DFT results

| Formula | Space group | Method | Net magnetic moment [μB per formula unit] |
|---|---|---|---|
| Cu₇₂AgSi₂₃ | P6̄m2, #187 | GGA-PBEsol | 0.00 |
| BaGdO | P4/mmm, #123 | r²SCAN | 0.01 |